According to r²SCAN, PbHgF6 [R-3] has a unit cell volume (hexagonal axes) of 380.9 Å³ and a number of atoms in the cell of 24.

At the GGA-PBEsol level, Cu4RhNb [F-43m] shows a unit cell volume of 299.7 Å³ and a number of atoms in the cell of 24.

According to r2SCAN+rVV10, PdTa2O7 [Pnna] has a unit cell volume of 456.8 Å³, a number of formula units Z of 4 and a volume per atom of 11.42 Å³.

At the r²SCAN level, Be3FeMo2Ta6 [P-3m1] shows a unit cell volume (12 atoms) of 180.6 Å³.

According to GGA-PBEsol, HgP2 [P63/mmc] has a unit cell volume of 129.3 Å³, a number of atoms in the cell of 6 and a volume per atom of 21.56 Å³.

According to GGA-PBE, NbTaSi2 [R-3m] has a unit cell volume (hexagonal axes, 12 atoms) of 205.4 Å³.

At the PET-OMat-S (machine-learned potential) level, Sn6CuAu3Pd2 [C2/m] shows a unit cell volume of 527.9 Å³, a number of atoms in the cell of 24 and a volume per atom of 21.99 Å³.

At the r²SCAN level, FeIr3 [Cmcm] shows a unit cell volume of 221.3 Å³, a number of atoms in the cell of 16 and a volume per atom of 13.83 Å³.

At the r2SCANh level, Cu7Se4 [Pnma] shows a unit cell volume (Z = 4) of 760.8 Å³ and a volume per atom of 17.29 Å³.

According to r2SCAN+rVV10, SiTe [C2/m] has a unit cell volume of 249.0 Å³ and a number of formula units Z of 4.

According to r²SCAN, MoWTl2O8 [Pmmm] has a unit cell volume (12 atoms) of 159.3 Å³ and a volume per atom of 13.27 Å³.

At the GGA-PBEsol level, Cu8Cd3Mg [P-4m2] shows a unit cell volume of 168.9 Å³ and a number of formula units Z of 1.

According to PET-OMat-S (machine-learned potential), Ge2SnN4 [Pm] has a unit cell volume of 196.4 Å³ and a number of atoms in the cell of 14.

At the PET-OMat-S (machine-learned potential) level, Ge2Si5C [I-4] shows a unit cell volume of 287.1 Å³ and a number of atoms in the cell of 16.

According to r²SCAN, ScNi2Al [P63/mmc] has a unit cell volume of 114.7 Å³ and a number of formula units Z of 2.

At the HSE level, Cu2LiKSe2 [C2/m] shows a unit cell volume of 238.8 Å³, a number of atoms in the cell of 12 and a volume per atom of 19.90 Å³.

According to GFN1-xTB (tight binding), α-Ga2O3 [R-3c] has a unit cell volume (hexagonal axes, 30 atoms) of 312.6 Å³.

According to GGA-PBEsol, SnHg2GeP4 [I-4] has a unit cell volume of 377.5 Å³ and a number of atoms in the cell of 16.

At the vdW-DF-cx level, Pd3RuSi2Ge2 [Pm] shows a unit cell volume of 121.0 Å³, a number of atoms in the cell of 8 and a volume per atom of 15.12 Å³.

At the MACE-MPA-0 (machine-learned potential) level, Al11Ti5 [P4mm] shows a unit cell volume (16 atoms) of 251.1 Å³ and a volume per atom of 15.69 Å³.

At the GGA-PBE level, IrThAs [P63mc] shows a unit cell volume (6 atoms) of 128.0 Å³.

According to GGA-PBEsol, GaLiF4 [P-43m] has a unit cell volume (Z = 1) of 75.44 Å³.

At the r²SCAN level, RuAgTeO6 [P-31c] shows a unit cell volume (Z = 2) of 233.5 Å³.

According to GGA-PBEsol, U2N2Te [I4/mmm] has a unit cell volume (10 atoms) of 181.3 Å³.

At the optPBE-vdW level, Tl2SCl6 [Fm-3m] shows a unit cell volume (Z = 4) of 968.0 Å³ and a volume per atom of 26.89 Å³.

At the LDA level, ScN [P63/mmc] shows a unit cell volume (4 atoms) of 51.21 Å³.

At the GGA-PBEsol level, Y4PtNi3 [I4/mmm] shows a unit cell volume of 611.3 Å³ and a number of atoms in the cell of 32.

At the r2SCAN+rVV10 level, La6GeAs3Cl2 [C2/m] shows a unit cell volume of 683.5 Å³ and a number of formula units Z of 2.

According to PBE+D3(BJ), W2S3Se [P-3m1] has a unit cell volume (12 atoms) of 216.2 Å³.

At the r²SCAN level, AlTcTi2 [P4/mmm] shows a unit cell volume of 61.72 Å³ and a number of atoms in the cell of 4.

According to PET-MAD-S 1.6 (machine-learned potential), Al4CuRh [P4/mcc] has a unit cell volume (12 atoms) of 184.4 Å³ and a volume per atom of 15.36 Å³.

At the rev-vdW-DF2 level, CaSbS2Br [C2/m] shows a unit cell volume (20 atoms) of 531.6 Å³.